C17H15BrO3S (P-1, No. 2) | r2SCAN+rVV10 | effective mass of holes at an angle of 3° to [1−10]: 5.3 m_e | effective mass of holes at an angle of 16° to [110]: 13 m_e
Ra(PF6)2 (P1, No. 1) | r2SCAN+rVV10 | mh* (∥ b): 6.6 m_e
Rb2Ag2NpTe4 (C2/m, No. 12) | r2SCAN+rVV10 | mh* (∥ b): 0.36 m_e | effective hole mass along a direction 2° from the a axis: 4.7 m_e
ordered Mg0.5Cd0.5Te (P-4m2, No. 115) | r2SCAN+rVV10 | mh (∥ ab): 0.75 m_e | effective hole mass along the crystallographic c axis: 0.80 m_e
Ag2HgCl4 (I-4, No. 82) | r2SCAN+rVV10 | mh (∥ ab): 4.9 m_e | effective hole mass along the crystallographic c axis: 10 m_e
PrOI (P4/nmm) | r2SCAN+rVV10 | mh (∥ ab): 0.94 m_e | effective hole mass along the crystallographic c axis: 1.6 m_e
Cs4USe4 (I-42m, No. 121) | r2SCAN+rVV10 | mh (∥ ab): 34 m_e
C7H9Cl3GaN (P-1, No. 2) | r2SCAN+rVV10 | effective hole mass along a direction 3° from the a axis: 2.4 m_e | effective mass of holes at an angle of 18° to [01−1]: 28 m_e | effective mass of holes at an angle of 18° to [1−1−1]: 42 m_e
ordered GeTe0.75Se0.25 (R3m, No. 160) | r2SCAN+rVV10 | mh (∥ ab): 0.19 m_e | effective hole mass along the crystallographic c axis: 0.22 m_e
MgN2Cl2 (C2/m, No. 12) | r2SCAN+rVV10 | mh* (∥ b): 3.1 m_e | effective mass of holes in the a direction: 3.3 m_e
LiBa2LaTe4 (P2/m, No. 10) | r2SCAN+rVV10 | effective mass of holes at an angle of 4° to [101]: 0.51 m_e | mh* (∥ b): 1.7 m_e | effective mass of holes at an angle of 3° to [10−1]: 1.9 m_e
AlSe (P63/mmc) | r2SCAN+rVV10 | mh (∥ ab): 3.2 m_e | effective hole mass along the crystallographic c axis: 0.21 m_e
SrCa3IrO6 (C2) | DFT (r2SCAN) | mh* (∥ b): 2.9 m_e | effective mass of holes at 12° to the ab-plane normal: 6.7 m_e | effective hole mass along a direction 12° from the a axis: 17 m_e
MnTi2SbO8 (Cmmm, No. 65) | r2SCAN+U | mh* (∥ b): 3.6 m_e | effective hole mass along the crystallographic c axis: 4.8 m_e | effective mass of holes in the a direction: 17 m_e
YTiO3 (Cc, No. 9) | r2SCAN+U | effective mass of holes in the a direction: 24 m_e | mh* (∥ b): 37 m_e
Ho3Tm5N8 (R-3m, No. 166) | DFT (r2SCAN) | mh (∥ ab): 0.47 m_e | effective hole mass along the crystallographic c axis: 0.48 m_e